Simulation summary

r2SCAN gives Ge3N4 (#159) a NLO coefficient d_powder of 1.94 pm/V, a maximum second-order NLO coefficient d for co-polarized fundamental and SH waves of 2.89 pm/V and a Miller coefficient of 0.036 pm/V. r2SCAN gives Ca2TaN3 (Cmc21) a NLO coefficient d_powder of 3.80 pm/V, a maximum second-order NLO coefficient d for co-polarized fundamental and SH waves of 8.71 pm/V and a Miller coefficient of 0.059 pm/V. r2SCAN gives Th3P4-type Zr3N4 a NLO coefficient d_powder of 3.58 pm/V, a maximum second-order NLO coefficient d for co-polarized fundamental and SH waves of 4.89 pm/V, a refraction index of 3.354 and a Miller coefficient of 0.003 pm/V. As measured, Zr3N4 (phase not stated) has a refractive index of 3.2. r2SCAN gives ordered Cd0.75Zn0.25Te (#215) a NLO coefficient d_powder of 54.6 pm/V, a maximum second-order NLO coefficient d for co-polarized fundamental and SH waves of 74.6 pm/V, a refraction index of 2.755 and a Miller coefficient of 0.191 pm/V. r2SCAN gives Sr3As4 (#43) a NLO coefficient d_powder of 31.7 pm/V, a maximum second-order NLO coefficient d for co-polarized fundamental and SH waves of 45.1 pm/V and a Miller coefficient of 0.048 pm/V. r2SCAN predicts that ZnTiN2 (#156) has a NLO coefficient d_powder of 25.9 pm/V, a maximum second-order NLO coefficient d for co-polarized fundamental and SH waves of 35.3 pm/V and a Miller coefficient of 0.028 pm/V. r2SCAN gives perovskite BiInO3 (#33) a NLO coefficient d_powder of 4.62 pm/V, a maximum second-order NLO coefficient d for co-polarized fundamental and SH waves of 9.79 pm/V and a Miller coefficient of 0.053 pm/V.